Compound, Space group, Method, Electron Fröhlich coupling constant, Electron polaron binding energy Ep [meV], Electron polaron effective mass [mₑ], Hole polaron coupling constant (Froehlich alpha), Hole-polaron binding energy Eb [meV], Polaron effective mass mp* (holes) [mₑ]
hexagonal Ga₃AlSe₄, "P6₃mc, #186", r2SCAN+rVV10 and r2SCAN, 0.516, 17, 0.56, 0.573, 19, 0.45